According to DFT-r2SCAN, CaSc2Pd2 (P4/mbm, no. 127) has a reflectivity for light of wavelength 450 nm of 39 %, a reflectivity for light of wavelength 550 nm of 45 %, a reflectivity for light of wavelength 633 nm of 53 % and a reflectivity for light of wavelength 650 nm of 55 %.
At the r²SCAN+U level, MnOF2 (P2_1/c, no. 14) shows a bulk modulus of 33.1 GPa.
According to r²SCAN with HSE06 band edges, an arsenic vacancy in Ti2RhIrAs2 (Pm, no. 6) (site 1b at 0.12 0.5 0.88) (remark: further charges may be stable) has a charge-state transition level (+1/0) referenced to the VBM of 0.63 eV, a charge-state transition level (+1/0) under the CBM of 1.10 eV, a charge-state transition level (0/−1) referenced to the VBM of 0.88 eV, a charge-state transition level (0/−1) under the CBM of 0.84 eV, a charge-state transition level (−1/−2) referenced to the VBM of 0.99 eV and a charge-state transition level (−1/−2) under the CBM of 0.73 eV.
According to DFT-r2SCAN, RuIn3 (P4_2/mnm, no. 136) has a shear modulus G of 53.6 GPa, an elastic modulus (E) of 135 GPa, a Poisson ratio (ν) of 0.26, a volumetric mass density of 8.22 g/cc, a bulk modulus of 93.6 GPa and a universal elastic anisotropy (A_U) of 0.42.
According to r²SCAN+rVV10 shifted to the HSE06 gap, Fr2PdTe2 (Immm) has a computed onset–gap separation (E_onset − E_gap) of 0.81 eV, an energy at which direct absorption first reaches 10 per micrometre of 2.18 eV, a direct absorption coefficient at 589 nm of 1.7 per μm and an ideal solar cell efficiency η (thickness L = 0.5 μm, direct absorption) of 11.5 %.
At the DFT-r2SCAN level, AgGeNbO5 (C2/c) shows an electron mass parallel to the c-axis of 0.60 m_e, an electron effective mass along [010] of 2.0 m_e and an electron effective mass m* parallel to the reciprocal axis a* of 2.6 m_e.
According to DFT-r2SCAN, sillimanite-type LiZn(SO4)F has a V_zz at the Li nucleus of 0.074 ×10²¹ V/m², a (V_xx − V_yy)/V_zz at the Li site of 0.80, an unsigned quadrupole coupling constant (QCC) of Li of 0.072 MHz, a highest Li NQR frequency of 0.039 MHz, a V_zz at the Zn nucleus of 3.65 ×10²¹ V/m² and a (V_xx − V_yy)/V_zz at the Zn site of 0.88.
According to r²SCAN with HSE06 band edges, Mg on Li's site in Li4SeO5 (C2/c) (site 8f at 0.2 0.34 0.15) has a free-to-bound emission linewidth at 300 K (hole capture in charge state 0) of 0.88 eV.
According to r²SCAN + SOC, hole carriers in CeHf7O16 (P-1, no. 2) has a thermopower at 900 K for a doping level of 1e+18 cm⁻³ of 750 μV/K, a thermopower at 900 K for a doping level of 1e+19 cm⁻³ of 552 μV/K, a thermopower at 900 K for a doping level of 1e+20 cm⁻³ of 353 μV/K and a thermopower at 900 K for a doping level of 1e+21 cm⁻³ of 152 μV/K.
According to r²SCAN+U, CuFeAlO4 (C222_1, no. 20) has an effective mass of electrons of 14.00 m_e.
At the r²SCAN+rVV10 with HSE06 band edges level, the Sr3SiO5(101)/BiO2(11-1) interface shows a valence band offset E_v(Sr3SiO5) − E_v(BiO2) of 1.11 eV and a conduction band offset E_c(Sr3SiO5) − E_c(BiO2) of 4.41 eV.
According to DFT-r2SCAN, RbLaPtO3 (C2/m) has an energy above the ground-state hull of 28 meV atom⁻¹, an atomisation energy per atom of 5.29 eV per atom, a volumetric mass density of 7.54 g/cc and an E_form (SOC) of -2.139 eV per atom.
At the r²SCAN + SOC level, NiPd3 (Pnnm, no. 58) shows an orbital magnetic moment of nickel with spins along the b axis of 0.068 μ_B and a μ_orb of Ni (spins ∥ a) of 0.066 μ_B.
According to DFT-r2SCAN, Nb2FeCoIr2Zn2 (P-4m2) has a 4d-projected electron count per Nb site in the occupied bands of 4.4, a DOS-weighted average of E − E_F over occupied Nb 4d states of -3.06 eV, a 3d-projected electron count per Fe site in the occupied bands of 6.8, a DOS-weighted average of E − E_F over occupied Fe 3d states of -2.31 eV, a 3d-projected electron count per Co site in the occupied bands of 7.8 and a DOS-weighted average of E − E_F over occupied Co 3d states of -2.21 eV.
According to r²SCAN+rVV10, SnBrCl (Pnma, no. 62) has a V_zz at the Sn nucleus of -6.95 ×10²¹ V/m², a (V_xx − V_yy)/V_zz at the Sn site of 0.56, a V_zz at the Br nucleus of -20.9 ×10²¹ V/m², a (V_xx − V_yy)/V_zz at the Br site of 0.24, an unsigned quadrupole coupling constant (QCC) of Br of 156 MHz and a highest Br NQR frequency of 78.8 MHz.
At the DFT-r2SCAN level, NbRuAs (P-62m, no. 189) shows an imaginary part of the dielectric constant due to interband transitions at 0.5 eV of 71, an imaginary part of the dielectric constant due to interband transitions at 0.75 eV of 52, an imaginary part of the dielectric constant due to interband transitions at 1 eV of 39, an imaginary part of the dielectric constant due to interband transitions at 1.25 eV of 34, an imaginary part of the dielectric constant due to interband transitions at 1.5 eV of 33 and an imaginary part of the dielectric constant due to interband transitions at 2 eV of 30.